TlPb$_{2}$O$_{2}$Br (P2$_{1}$/m) | HSE06+D3 | total spin moment: 0.00 μB/formula unit
Rh$_{2}$Pd$_{6}$Zn$_{6}$Te (P4mm) | DFT (r2SCAN) | total spin moment: 0.00 μB/formula unit
CsFe2O3(OH) (P21) | DFT (PBE) | total spin moment: 0.00 μB/formula unit
MnGaB$_{3}$O$_{7}$ (Cmme) | DFT (r2SCAN) | total spin moment: 0.00 μB/formula unit
WIr$_{3}$Si$_{4}$ (P2$_{1}$/m) | DFT (r2SCAN) | total spin moment: 0.00 μB/formula unit
NiPt$_{2}$Sn$_{6}$ (P$\bar{3}$m1) | DFT (r2SCAN) | total spin moment: 0.00 μB/formula unit
Ag$_{2}$ZnSiO$_{4}$ (Pc) | r2SCANh | total spin moment: 0.00 μB/formula unit
Cr$_{2}$PdPt$_{5}$ (Pbam) | DFT (r2SCAN) | total spin moment: 0.00 μB/formula unit
cubic double perovskite Ba$_{2}$ZnUO$_{6}$ | DFT (r2SCAN) | total spin moment: 0.00 μB/formula unit
ScTi2Al (Cmcm) | DFT (r2SCAN) | total spin moment: 0.00 μB/formula unit
LiSbTeO6 (P-31c) | DFT (r2SCAN) | total spin moment: 0.00 μB/formula unit
NaNiO2 (C2/m) | r2SCAN+U (remark: the magnetic order is undecided) | total spin moment: 0.33 μB/formula unit
CuFe$_{2}$S$_{3}$ (Imm2) | DFT (r2SCAN) | total spin moment: 0.00 μB/formula unit
Co$_{4}$LiIn$_{3}$ (P4/mmm) | DFT (r2SCAN) (remark: another spin order may be lower) | total spin moment: 4.79 μB/formula unit
Y$_{2}$UO$_{6}$ (P$\bar{3}$m1) | r2SCAN+D4 | total spin moment: 0.00 μB/formula unit
Y$_{2}$Co$_{2}$Ru (C2/c) | DFT (r2SCAN) | total spin moment: 0.00 μB/formula unit
MgIn2Ge2 (P4/mbm) | r2SCAN+rVV10 | total spin moment: 0.00 μB/formula unit
Co$_{5}$Pd$_{3}$ (P$\bar{6}$m2) | revPBE (remark: another spin order may be lower) | total spin moment: 9.61 μB/formula unit
Pd$_{5}$As$_{3}$ (Pnma) | r2SCAN+rVV10 | total spin moment: 0.00 μB/formula unit
LaMnGa (P$\bar{6}$2m) | DFT (r2SCAN) (remark: the magnetic order is undecided) | total spin moment: 0.00 μB/formula unit
LiAlTa$_{2}$Nb$_{2}$O$_{12}$ (C2/m) | DFT (r2SCAN) | total spin moment: 0.00 μB/formula unit
Mg2GeS4 (Pnma) | DFT (r2SCAN) | total spin moment: 0.00 μB/formula unit
rock-salt TbN | DFT (r2SCAN) (remark: 4f moments left out) | total spin moment: 0.00 μB/formula unit
B6CeCo6Ni6 (R-3m) | DFT (r2SCAN) | total spin moment: 2.72 μB/formula unit
Na$_{2}$MgSbBr (P4/nmm) | optB86b-vdW | total spin moment: 0.00 μB/formula unit
CoAl (P$\bar{6}$m2) | DFT (PBEsol) (remark: another spin order may be lower) | total spin moment: 0.59 μB/formula unit
Hf$_{5}$FeSb$_{2}$ (I4/mcm) | DFT (r2SCAN) | total spin moment: 2.57 μB/formula unit
CaCu5-type LaNi$_{5}$ (P6/mmm) | DFT (r2SCAN) | total spin moment: 1.78 μB/formula unit
MgAu$_{8}$Sn$_{2}$ (Immm) | DFT (r2SCAN) | total spin moment: 0.00 μB/formula unit
InGa$_{12}$Al$_{3}$N$_{16}$ (I$\bar{4}$3m) | DFT (r2SCAN) | total spin moment: 0.00 μB/formula unit
BaGa2GeS6 (P3) | DFT (r2SCAN) | total spin moment: 0.00 μB/formula unit
Ag$_{3}$F$_{8}$ (P$\bar{1}$) | r2SCANh | total spin moment: 0.00 μB/formula unit